Computed values

Crystal  Symmetry  Method  Result
TaVCo₂Sn₂  Pm, no. 6  r²SCAN  electron occupation of the 5d subshell per tantalum atom 4.0; normalized first moment of the occupied Ta 5d projected density of states about the VBM -2.02 eV; electron occupation of the 3d subshell per vanadium atom 3.9; normalized first moment of the occupied V 3d projected density of states about the VBM -1.26 eV; electron occupation of the 3d subshell per cobalt atom 8.0; normalized first moment of the occupied Co 3d projected density of states about the VBM -1.54 eV
ScCr4Al8  I4/mmm  r²SCAN  electron occupation of the 3d subshell per scandium atom 1.8; scandium 3d band centre (filled states only, Fermi level at zero) -1.87 eV; electron occupation of the 3d subshell per chromium atom 5.2; chromium 3d band centre (filled states only, Fermi level at zero) -2.47 eV; electron occupation of the 3p subshell per aluminum atom 2.3; aluminum 3p band centre (filled states only, Fermi level at zero) -3.70 eV
Y₂Ir₂Ge  C2/c, no. 15  r²SCAN  electron occupation of the 4d subshell per yttrium atom 2.0; yttrium 4d band centre (filled states only, Fermi level at zero) -2.82 eV; electron occupation of the 5d subshell per iridium atom 8.1; iridium 5d band centre (filled states only, Fermi level at zero) -2.92 eV; electron occupation of the 4s subshell per germanium atom 1.4; germanium 4s band centre (filled states only, Fermi level at zero) -9.44 eV
Sr₁₃Al₆Ge₈O  C2/m, no. 12  r²SCAN  electron occupation of the 3p subshell per aluminum atom 2.5; aluminum 3p band centre (filled states only, Fermi level at zero) -2.52 eV; electron occupation of the 4s subshell per germanium atom 1.5; germanium 4s band centre (filled states only, Fermi level at zero) -7.88 eV; electron occupation of the 4p subshell per germanium atom 3.9; germanium 4p band centre (filled states only, Fermi level at zero) -1.49 eV
La₂Pd₃AlGe₄  P4̄m2, no. 115  r²SCAN  electron occupation of the 5d subshell per lanthanum atom 2.1; lanthanum 5d band centre (filled states only, Fermi level at zero) -2.63 eV; electron occupation of the 4f subshell per lanthanum atom 0.2; lanthanum 4f band centre (filled states only, Fermi level at zero) -1.85 eV; electron occupation of the 4d subshell per palladium atom 9.2; palladium 4d band centre (filled states only, Fermi level at zero) -3.70 eV
La₂NiPdGe₄  Amm2, no. 38  r²SCAN  electron occupation of the 4d subshell per palladium atom 9.2; palladium 4d band centre (filled states only, Fermi level at zero) -3.90 eV; electron occupation of the 4s subshell per germanium atom 1.4; germanium 4s band centre (filled states only, Fermi level at zero) -8.74 eV; electron occupation of the 4p subshell per germanium atom 2.8; germanium 4p band centre (filled states only, Fermi level at zero) -3.01 eV
YScCu  Pnma  r²SCAN  electron occupation of the 4d subshell per yttrium atom 2.2; yttrium 4d band centre (filled states only, Fermi level at zero) -1.42 eV; electron occupation of the 3d subshell per scandium atom 1.9; scandium 3d band centre (filled states only, Fermi level at zero) -1.22 eV; electron occupation of the 3d subshell per copper atom 9.6; copper 3d band centre (filled states only, Fermi level at zero) -3.33 eV
Sc₄Pb₂N  I4/mmm, no. 139  r²SCAN  electron occupation of the 2p subshell per nitrogen atom 4.2; nitrogen 2p band centre (filled states only, Fermi level at zero) -4.74 eV
Rb₂PuI₂Br₄  C2/m, no. 12  r²SCAN+U  electron occupation of the 4p subshell per rubidium atom 6.0; normalized first moment of the occupied Rb 4p projected density of states about the VBM -9.67 eV; electron occupation of the 6d subshell per plutonium atom 2.4; electron occupation of the 5f subshell per plutonium atom 4.9; normalized first moment of the occupied Pu 5f projected density of states about the VBM -1.82 eV; electron occupation of the 5p subshell per iodine atom 5.3
La₁₂Co₇Al  R3̄, no. 148  r²SCAN  electron occupation of the 3p subshell per aluminum atom 2.3; aluminum 3p band centre (filled states only, Fermi level at zero) -3.08 eV
LaPt₂Ag₂  I4/mmm, no. 139  r²SCAN  electron occupation of the 4d subshell per silver atom 9.8; silver 4d band centre (filled states only, Fermi level at zero) -4.66 eV
FeNi₅Zn₂  I4/mmm, no. 139  r²SCAN  electron occupation of the 3d subshell per iron atom 6.6; iron 3d band centre (filled states only, Fermi level at zero) -3.63 eV; electron occupation of the 3d subshell per nickel atom 8.9; nickel 3d band centre (filled states only, Fermi level at zero) -2.18 eV; electron occupation of the 3d subshell per zinc atom 10; zinc 3d band centre (filled states only, Fermi level at zero) -7.58 eV
CeU₃O₈  Cmmm, no. 65  r²SCAN+U  electron occupation of the 5d subshell per cerium atom 1.2; cerium 5d band centre (filled states only, Fermi level at zero) -5.18 eV; electron occupation of the 4f subshell per cerium atom 1.1; cerium 4f band centre (filled states only, Fermi level at zero) -0.85 eV; electron occupation of the 6d subshell per uranium atom 1.4; uranium 6d band centre (filled states only, Fermi level at zero) -5.60 eV
K₃UO₂F₅  I4₁/a, no. 88  r²SCAN  electron occupation of the 3p subshell per potassium atom 6.0; normalized first moment of the occupied K 3p projected density of states about the VBM -10.44 eV; electron occupation of the 6d subshell per uranium atom 1.6; normalized first moment of the occupied U 6d projected density of states about the VBM -2.92 eV; electron occupation of the 5f subshell per uranium atom 2.5; normalized first moment of the occupied U 5f projected density of states about the VBM -1.48 eV
Na₂TiOS₂  P2₁/c, no. 14  r²SCAN  electron occupation of the 3d subshell per titanium atom 2.4; normalized first moment of the occupied Ti 3d projected density of states about the VBM -2.62 eV; electron occupation of the 2p subshell per oxygen atom 4.9; normalized first moment of the occupied O 2p projected density of states about the VBM -3.65 eV; electron occupation of the 3p subshell per sulfur atom 5.0; normalized first moment of the occupied S 3p projected density of states about the VBM -1.07 eV
Mg₂Pd₂In  P4/mbm, no. 127  r²SCAN  electron occupation of the 4d subshell per palladium atom 9.6; palladium 4d band centre (filled states only, Fermi level at zero) -3.17 eV; electron occupation of the 5s subshell per indium atom 1.4; indium 5s band centre (filled states only, Fermi level at zero) -5.64 eV; electron occupation of the 5p subshell per indium atom 2.5; indium 5p band centre (filled states only, Fermi level at zero) -3.01 eV
CaLaGaO4  Pnma  r²SCAN  electron occupation of the 5d subshell per lanthanum atom 1.1; normalized first moment of the occupied La 5d projected density of states about the VBM -1.82 eV; electron occupation of the 4f subshell per lanthanum atom 0.2; normalized first moment of the occupied La 4f projected density of states about the VBM -0.90 eV; electron occupation of the 4s subshell per gallium atom 0.5; normalized first moment of the occupied Ga 4s projected density of states about the VBM -4.55 eV
BaPdN  P42/mmc  r²SCAN  electron occupation of the 5p subshell per barium atom 6.0; barium 5p band centre (filled states only, Fermi level at zero) -12.99 eV; electron occupation of the 4d subshell per palladium atom 8.9; palladium 4d band centre (filled states only, Fermi level at zero) -3.25 eV; electron occupation of the 2p subshell per nitrogen atom 4.3; nitrogen 2p band centre (filled states only, Fermi level at zero) -3.19 eV
CaCu₄In₈  I4/mmm, no. 139  r²SCAN  electron occupation of the 3d subshell per copper atom 9.8; copper 3d band centre (filled states only, Fermi level at zero) -3.43 eV; electron occupation of the 5s subshell per indium atom 1.2; indium 5s band centre (filled states only, Fermi level at zero) -5.83 eV; electron occupation of the 5p subshell per indium atom 2.3; indium 5p band centre (filled states only, Fermi level at zero) -3.80 eV
Ca₂Ni₃Al₉  C2/c, no. 15  r²SCAN  electron occupation of the 3d subshell per nickel atom 8.9; nickel 3d band centre (filled states only, Fermi level at zero) -2.38 eV; electron occupation of the 3p subshell per aluminum atom 2.4; aluminum 3p band centre (filled states only, Fermi level at zero) -3.45 eV
AgRhTeO₆  P3̄1c, no. 163  r²SCAN  electron occupation of the 4d subshell per silver atom 9.5; silver 4d band centre (filled states only, Fermi level at zero) -2.36 eV; electron occupation of the 4d subshell per rhodium atom 6.9; rhodium 4d band centre (filled states only, Fermi level at zero) -3.48 eV; electron occupation of the 5s subshell per tellurium atom 0.8; tellurium 5s band centre (filled states only, Fermi level at zero) -10.13 eV
C₁₆H₁₄N₂O₃S₂  P1̄, no. 2  r²SCAN+rVV10  electron occupation of the 2p subshell per carbon atom 2.8; normalized first moment of the occupied C 2p projected density of states about the VBM -5.10 eV; electron occupation of the 1s subshell per hydrogen atom 0.7; normalized first moment of the occupied H 1s projected density of states about the VBM -5.68 eV; electron occupation of the 2p subshell per oxygen atom 4.5; normalized first moment of the occupied O 2p projected density of states about the VBM -4.64 eV
Sc₆Pd₅Ga  Cmmm, no. 65  r²SCAN  electron occupation of the 3d subshell per scandium atom 1.7; scandium 3d band centre (filled states only, Fermi level at zero) -2.32 eV; electron occupation of the 4d subshell per palladium atom 9.3; palladium 4d band centre (filled states only, Fermi level at zero) -3.65 eV; electron occupation of the 4s subshell per gallium atom 1.3; gallium 4s band centre (filled states only, Fermi level at zero) -6.56 eV
La₂Rh₄CuSb₃  P4̄m2, no. 115  r²SCAN  electron occupation of the 5d subshell per lanthanum atom 2.1; lanthanum 5d band centre (filled states only, Fermi level at zero) -2.51 eV; electron occupation of the 4f subshell per lanthanum atom 0.2; lanthanum 4f band centre (filled states only, Fermi level at zero) -1.81 eV; electron occupation of the 4d subshell per rhodium atom 8.5; rhodium 4d band centre (filled states only, Fermi level at zero) -2.59 eV